Calculated properties

We ran r²SCAN+rVV10 on Cs4TcSiS6 (space group P1) and found that its ΔH$_{f}$ is -1.19 eV atom⁻¹.
We ran DFT (r2SCAN) on Y2Al3Ge2 (space group C2/m) and found that its unscreened Drude plasma energy is 4.35 eV, its smallest principal value of unscreened ħω_p is 3.81 eV, its lowest volume plasmon energy E$_{p}$ is 15.36 eV, its solar absorptivity of the opaque material is 40 %, its fraction of daylight transmitted by a 10-nm-thick film is 16 % and its width of the photon-energy range with hyperbolic dispersion is 0.00 eV.
When monoclinic Cu$_{2}$HfSe$_{3}$ (space group C2/m) is calculated with DFT (r2SCAN), the ∂E$_{g}$/∂p is -41.5 meV/GPa, the theoretical band gap volume deformation potential is 2.10 eV, the theoretical change in the smallest direct energy gap per unit volumetric strain is 0.87 eV and the bulk modulus (K) is 50.5 GPa.
We ran r²SCAN + spin-orbit coupling on conduction electrons in orthorhombic SnF$_{2}$ and found that its thermoelectric power (TEP) at 900 K with doping of 1e+18 per cubic centimetre is -732 uV/K, its thermoelectric power (TEP) at 900 K with doping of 1e+19 per cubic centimetre is -534 uV/K, its thermoelectric power (TEP) at 900 K with doping of 1e+20 per cubic centimetre is -338 uV/K and its thermoelectric power (TEP) at 900 K with doping of 1e+21 per cubic centimetre is -161 uV/K.
When tetragonal YZr$_{4}$Co$_{5}$ (space group P4/mmm) is calculated with DFT (r2SCAN), the number of electrons in occupied 4d states per Y atom is 2.3, the band center ε_4d − E$_{F}$ of occupied Y states is -1.98 eV, the number of electrons in occupied 4d states per Zr atom is 3.2, the band center ε_4d − E$_{F}$ of occupied Zr states is -2.37 eV, the number of electrons in occupied 3d states per Co atom is 7.8 and the band center ε_3d − E$_{F}$ of occupied Co states is -2.29 eV.
When monoclinic CuF2 (space group P21/c) (at 300 K) is calculated with DFT (r2SCAN), the median heat-carrier speed in the least thermally conductive direction is 1.5 km s⁻¹ and the median lifetime of phonons carrying heat along the worst-conducting direction is 5.1 ps.
We ran r²SCAN+U on Bi2NiMnO6 (space group R3) and found that its modulus of rigidity (G) is 62.9 GPa, its modulus of elasticity is 162 GPa, its negative ratio of transverse to axial strain is 0.29, its D$_{calc}$ is 8.80 g/cm³, its bulk modulus (K) is 123 GPa and its universal elastic anisotropy index is 0.25.
When monoclinic CH$_{8}$N$_{3}$O$_{4}$PS (space group C2/c) is calculated with r²SCAN+rVV10, the density-of-states mass of conduction electrons is 2.6 m_e, the effective density of states in the conduction band at 300 K is 1e+20 cm⁻³, the spacing of the two lowest CBs is 0.41 eV, the hole effective mass m$_{p}$* is 5.9 m_e, the valence band DOS mass is 6.3 m_e and the valence band effective density of states N$_{v}$ at 300 K is 4e+20 cm⁻³.
We ran DFT (r2SCAN) on a neutral Ce vacancy in CeAl2Ge2 (space group P-3m1) (30-atom cell) (remark: doubtful: the cell isn't fully relaxed) and found that its N(E) within ~0.4 eV of E$_{F}$ is 0.579 states/eV per atom, its electron spin polarization in an energy window around E$_{F}$ is -14.07 %, its total spin moment per cell is 0.713 Bohr magnetons and its highest spin moment of any atom is 1.040 Bohr magnetons.
When a (100) slab of monoclinic NiSn (space group C2/m) is calculated with RPBE, the adsorption energy of atomic hydrogen at the GGA-RPBE level is -0.38 eV, the adsorption energy of atomic chlorine at the GGA-RPBE level is -0.64 eV and the DFT-RPBE ΔΔE_ads(H − Cl) is 0.26 eV.
When GdYScSbO7 (space group Imma) (at 300 K) is calculated with DFT (r2SCAN), the κ$_{L}$,a is 2.4 W m⁻¹ K⁻¹, the lattice thermal conductivity along [010] is 2.5 W m⁻¹ K⁻¹ and the lattice thermal conductivity along the c axis is 2.0 W m⁻¹ K⁻¹.
We ran DFT (r2SCAN) on tetragonal Co$_{4}$Pt$_{5}$ (space group I4/mmm) and found that its mean atomic volume is 13.6 Å3/atom.
When conduction electrons in hexagonal LuCuO$_{2}$ (space group P6$_{3}$/mmc) is calculated with r²SCAN + spin-orbit coupling, the peak thermoelectric power factor per relaxation time at 900 K is 51 ×10¹⁰ W/(m K² s).
We ran r²SCAN+rVV10 shifted to the HSE06 gap on triclinic C$_{6}$H$_{5}$K$_{2}$NaO$_{7}$ (space group P$\bar{1}$) and found that its n$_{∞}$ is 1.58, its ε$_{inf}$ is 2.50, its 589 nm refractive index is 1.59, its long-wavelength Δn is 0.134, its Δn at 589 nm is 0.142 and its Abbe coefficient is 62.
We ran r²SCAN+rVV10 on TlInPo2 (space group I4/mcm) and found that its theoretical min. direct gap is 0.53 eV and its theoretical E$_{gap}$ with SO coupling is 0.14 eV.
When the (100) surface of Na2CdSiSe4 (space group I-42m) (11.2 Å film) is calculated with r²SCAN+rVV10, the theoretical min. direct gap is 2.642 eV.
When tetragonal Pb$_{8}$Te (space group I4/mmm) is calculated with DFT (r2SCAN), the volume-normalized absorption cross section of a small nanosphere in water (400–700 nm) is 10 μm²/μm³ and the volume-normalized absorption cross section of a small nanosphere in water (700–1350 nm) is 2.9 μm²/μm³.
When trigonal Sr$_{2}$LuS$_{3}$ (space group P$\bar{3}$m1) is calculated with DFT (r2SCAN), the lowest principal plasma energy is 1.70 eV, the second-largest principal plasma energy ħω_p as a fraction of the largest is 1, the solar absorption efficiency of a flat surface is 59 %, the light transmittance τ$_{v}$ of a layer of thickness 10 nm under daylight illumination is 93 %, the −ε′/ε″ (633 nm) is 0.00 and the reflectance R at λ = 633 nm is 15 %.
When an O self-interstitial ($\mathrm{O_{i}}$) in tetragonal RbNbO$_{3}$ (space group P4mm) is calculated with hybrid DFT (HSE06) (remark: further charges may be stable), the (2−/0) thermodynamic transition level above the valence band edge is 2.00 eV and the (2−/0) thermodynamic transition level below the conduction band edge is 1.06 eV.
We ran HSE06 + spin-orbit coupling on electrons in tetragonal TlS (space group I4/mcm) and found that its peak thermoelectric power factor per relaxation time at 300 K is 13 ×10¹⁰ W/(m K² s), its peak thermoelectric power factor per relaxation time at 600 K is 41 ×10¹⁰ W/(m K² s) and its peak thermoelectric power factor per relaxation time at 900 K is 66 ×10¹⁰ W/(m K² s).
We ran DFT (r2SCAN) on monoclinic Y$_{2}$IrO$_{6}$ (space group P2$_{1}$/c) and found that its lowest Γ-point optical vibrational wavenumber is 77 1/cm.
When rhombohedral MgZnPbMnO$_{6}$ (space group R3) is calculated with hybrid DFT (HSE06) (remark: doubtful: it includes the strain energy of another functional's geometry), the ΔH$_{f}$ is -1.56 eV atom⁻¹.
We ran DFT (r2SCAN) on orthorhombic MnFeB$_{3}$ (space group Cmcm) and found that its bulk modulus K is 223 GPa.
We ran DFT (r2SCAN) on trigonal KLiHfF$_{6}$ (space group P$\bar{3}$1c) and found that its phonon free energy F$_{ph}$(50 K) is 47 meV/atom, its phonon free energy F$_{ph}$(100 K) is 43 meV/atom, its phonon free energy F$_{ph}$(200 K) is 27 meV/atom, its phonon free energy F$_{ph}$(298 K) is 2 meV/atom, its phonon free energy F$_{ph}$(600 K) is -114 meV/atom and its phonon free energy F$_{ph}$(1000 K) is -325 meV/atom.